Computed values

Task: estimate the r2SCAN result for Be₂Fe₃IrV₂ (Pn3̄m, no. 224).
Answer: ρ_calc 9.19 g/cm^3, cohesion energy 4.95 eV per atom and DOS at EF 0.54 per eV per atom

Task: estimate the a learned potential, quasi-harmonic to first order, on a structure that the potential relaxed and DFT didn't result for CaAgBi (P63mc).
Answer: αL (directional avg., 300 K, ML potential) 20.1 ppm/°C, mean Grüneisen constant at room temperature using a machine-learned force field 1.95, (∂P/∂T)_V at room temperature from a machine-learned interatomic potential 3.04 MPa/K, a-axis CTE at room temperature (MLIP) 13.7 ppm/°C, αb (300 K, MLIP) 13.7 ppm/°C and MLIP-predicted c-axis CTE at room temperature 32.8 ppm/°C

Task: estimate the PBEsol result for Li₂Mg₂PtSr (P3̄m1, no. 164).
Answer: ρ_calc 4.08 g/cm^3 and DOS at EF 0.57 per eV per atom

Q: What does r²SCAN+rVV10, from the optical spectrum give for PtYZn (Pnma, no. 62)?
A: The Drude plasma frequency is 4.08 eV.

Q: What does r2SCAN give for KCuHgS2 (P21/m)?
A: The ρ_calc is 4.46 g/cm^3, the ΔE vs. competing phases is 83 meV per atom and the cohesion energy is 2.80 eV per atom.

Q: What does HSE06@PBE give for H₂OSn₂ (C2/m, no. 12) (+0.75% biaxial strain in the (010) plane)?
A: The calculated E_gap is 0.8 eV.

Q: What does r2SCAN give for LaBiO2Te (Cmcm)?
A: The optical permittivity ε_opt is 8.25.

Q: What does r2SCAN give for B2 GaNi (Pm3̄m, no. 221)?
A: The ρ_calc is 8.95 g/cm^3, the cohesion energy is 4.11 eV per atom and the DOS at EF is 0.40 per eV per atom.